Calculated properties

formula	space group	method	remark	result
H2PrRuSn	P6_3/mmc	DFT (r2SCAN)	-	cell volume (Z = 2) 155.2 Å³; volume per atom 15.52 Å³
Ba2Ca2O10Sn3	Cmce	r2SCAN+rVV10	-	unit cell volume (Z = 4) 939.1 Å³; volume per atom 13.81 Å³
BaO3Po	Pna2_1	DFT (r2SCAN)	-	volume of the conventional unit cell 352.0 Å³; number of atoms in the cell 20; volume per atom 17.60 Å³
PbBrCl	R-3m	DFT (r2SCAN)	-	volume of the unit cell (hexagonal axes, Z = 6) 561.8 Å³
NbZrN2	P-6m2	DFT (r2SCAN)	-	unit cell volume (4 atoms) 45.18 Å³
AgSiF6	P-1	DFT (r2SCAN)	-	unit cell volume (8 atoms) 96.24 Å³
AlCuPt2	Fm-3m	PET-MAD-S 1.6 (machine-learned potential)	-	unit-cell volume (Z = 4) 220.1 Å³; volume per atom 13.76 Å³
Cu2SbTe4Y	P2/m	AM05	-	cell volume 220.9 Å³; number of formula units Z 1
Mg3Nb2O8	Cmce	DFT (r2SCAN)	-	unit cell volume (52 atoms) 623.0 Å³
Mg26O25	P4/mmm	DFT (r2SCAN)	-	unit cell volume 485.5 Å³; number of formula units Z 1
Bi2Se5Sr2	P-3m1	r2SCAN+rVV10	-	volume of the unit cell 266.9 Å³; number of atoms in the cell 9
NaPo2Y	R-3m	DFT (PBEsol)	-	volume of the conventional unit cell (hexagonal axes, 12 atoms) 394.9 Å³
GeTe3Tl	P2_1/m	PET-OMat-S (machine-learned potential)	doubtful: the cell's symmetry or starting geometry may have kept it from a lower structure	unit-cell volume 317.8 Å³; number of atoms in the cell 10
C10H16MnO9S	P2_1	r2SCAN+rVV10	-	cell volume 667.5 Å³; number of formula units Z 2
B2In3Ti4	P-6m2	DFT (r2SCAN)	-	volume of the unit cell 144.3 Å³; number of formula units Z 1
Cl4La3NdTe4	Pmm2	DFT (PBEsol)	-	unit cell volume 324.9 Å³; number of atoms in the cell 12